Computed values

TiFeO3 (Amm2)
functional: DFT (PBEsol)
volume of the unit cell (Z = 2): 113.9 Å³

Ti2NaO4 (Fd-3m)
functional: DFT (r2SCAN)
conventional cell volume: 645.6 Å³
number of atoms in the cell: 56

HgMnSSe (P3m1)
functional: DFT (PBEsol)
unit-cell volume (Z = 1): 99.71 Å³

fluorite-type NiSi2
functional: DFT (LDA)
unit cell volume: 152.1 Å³
number of formula units Z: 4
volume per atom: 12.68 Å³

Bi2IrCoZr2 (I-42d)
functional: r2SCAN+rVV10
unit-cell volume: 500.6 Å³
number of formula units Z: 4

A15 SnNb3
functional: OFR2
volume of the unit cell (Z = 2): 146.4 Å³

Zn2SrGe2 (I4/mmm)
functional: SevenNet-l3i5 (machine-learned potential)
unit cell volume: 211.0 Å³
number of atoms in the cell: 10

Sc4Y5Mg (P4/mmm)
functional: PET-OMAD-S (machine-learned potential)
unit cell volume: 270.4 Å³
number of atoms in the cell: 10

AlAg5 (P4/mmm)
functional: DFT (LDA)
unit-cell volume: 95.08 Å³
number of atoms in the cell: 6
volume per atom: 15.85 Å³

YReNSeF2 (C2/m)
functional: r2SCAN+rVV10
unit cell volume (96 atoms): 1599 Å³

EuLa2O4I (P4/mmm)
functional: MACE-MPA-0 (machine-learned potential)
cell volume V (Z = 1): 162.1 Å³
volume per atom: 20.27 Å³

Os2NiSr3O9 (P-3m1)
functional: DFT (r2SCAN)
unit cell volume: 183.8 Å³
number of formula units Z: 1

In2Zr4BC (P-3m1)
functional: MACE-MPA-0 (machine-learned potential)
cell volume: 150.1 Å³
number of atoms in the cell: 8

Zn3P4S (Pna21)
functional: r2SCANh
unit cell volume (32 atoms): 639.4 Å³

PmLa2Tl3S6 (C2/m)
functional: r2SCAN+rVV10
unit cell volume: 679.0 Å³
number of formula units Z: 2
volume per atom: 28.29 Å³

Ru4Ti3As (P4/mmm)
functional: DFT (r2SCAN)
unit cell volume: 113.0 Å³
number of atoms in the cell: 8

CaTiTa2V2Co2Ru3Sb6 (P3m1)
functional: DFT (PBEsol)
unit cell volume: 325.5 Å³
number of atoms in the cell: 17

SrGeSe2 (Pmc21)
functional: r2SCAN+rVV10
cell volume (8 atoms): 206.5 Å³
volume per atom: 25.81 Å³

Ti2TaRe3 (P3m1)
functional: MACE-MPA-0 (machine-learned potential)
unit cell volume (Z = 1): 93.89 Å³
volume per atom: 15.65 Å³

Al4Cu2Ir (Cmmm)
functional: DFT (r2SCAN)
unit cell volume (14 atoms): 200.6 Å³
volume per atom: 14.33 Å³

LiIr2NaO6 (R3)
functional: DFT (PBEsol)
volume of the unit cell (hexagonal axes, 30 atoms): 310.1 Å³

GaGeSe (R-3m)
functional: rVV10
cell volume V (hexagonal axes, 18 atoms): 457.7 Å³

Si3H3N2Cl7 (P1)
functional: r2SCAN+D4
cell volume V (15 atoms): 332.4 Å³
volume per atom: 22.16 Å³

Ta2SrPb3O9 (P-3m1)
functional: SevenNet-l3i5 (machine-learned potential)
unit cell volume: 242.2 Å³
number of atoms in the cell: 15

Bi3In3Ba (R-3)
functional: r2SCAN+rVV10
unit cell volume (hexagonal axes, Z = 6): 1502 Å³
volume per atom: 35.75 Å³

RuV2Ti (F-43m)
functional: DFT (PBEsol)
cell volume (Z = 4): 216.3 Å³

CuPtCoMn (Pmmm)
functional: MACE-MPA-0 (machine-learned potential)
volume of the conventional unit cell: 52.80 Å³
number of atoms in the cell: 4
volume per atom: 13.20 Å³

Al7O9N (C2/m)
functional: DFT (r2SCAN)
unit-cell volume (68 atoms): 669.1 Å³
volume per atom: 9.840 Å³

Pd5AlSb (P4/mmm)
functional: DFT (r2SCAN)
unit cell volume (Z = 1): 112.8 Å³

VAu3Te4 (P-43m)
functional: HISS
volume of the conventional unit cell (Z = 1): 249.5 Å³

ZnCdTeSe (R3m)
functional: r2SCAN+rVV10
cell volume (hexagonal axes): 339.0 Å³
number of formula units Z: 3

D022 Ni3V
functional: r2SCAN+rVV10
volume of the conventional unit cell: 86.07 Å³
number of formula units Z: 2
volume per atom: 10.76 Å³